BaAgAuTe₂ in Cmme | r2SCAN+rVV10 | unit cell volume (Z = 4) 594.4 Å³ | volume per atom 29.72 Å³
ScTa₅ in P6̄2m | LAK | unit cell volume (Z = 1) 120.8 Å³ | volume per atom 20.13 Å³
PbZn2TiO6 in R3 | r2SCAN+rVV10 | unit cell volume (hexagonal axes, 30 atoms) 333.6 Å³
InTiSn₂Cl₈ in P1̄ | r2SCAN+U+rVV10 | unit cell volume (Z = 1) 339.7 Å³
HfNbCS in P3m1 | PBEsol | unit cell volume 222.8 Å³ | number of atoms in the cell 16 | volume per atom 13.92 Å³
MoSiB₄ in P6/mmm | OFR2 | unit cell volume 53.92 Å³ | number of formula units Z 1
CsUO₃Cl in P2₁/m | r2SCAN | unit cell volume 277.7 Å³ | number of atoms in the cell 12 | volume per atom 23.14 Å³
Au₂Si in Fm3̄m | r2SCAN | unit cell volume (Z = 4) 214.3 Å³
Ca₂FeTaO₆ in P4/mmm | PBE | unit cell volume 123.0 Å³ | number of formula units Z 1 | volume per atom 12.30 Å³
HfTa3Nb2C6 in P3m1 | PBEsol | unit cell volume 133.9 Å³ | number of atoms in the cell 12
BaMgSn₂O₆ in P4/mmm | r2SCAN | unit cell volume (Z = 1) 133.7 Å³
TaSn₂PtSe₈ in P3m1 | r2SCAN+rVV10 | unit cell volume (12 atoms) 291.0 Å³
SrCd in R-3m | MACE-MPA-0 (machine-learned potential) | unit cell volume (hexagonal axes) 236.3 Å³ | number of formula units Z 3 | volume per atom 39.39 Å³
Ta3Fe2OsSb3 in Imm2 | PBE | unit cell volume (18 atoms) 333.0 Å³
CsNaZnO₂ in C2/c | HSE06 | unit cell volume (20 atoms) 334.3 Å³
beta-silicon nitride | PET-MAD-S 1.6 (machine-learned potential) | unit cell volume (14 atoms) 145.5 Å³